Task: estimate the DFT-r2SCAN result for VCo$_{2}$Pt$_{2}$ (R$\bar{3}$m, #166) (remark: the magnetic order is undecided).
Answer: magnetic moment per formula unit 3.62 μB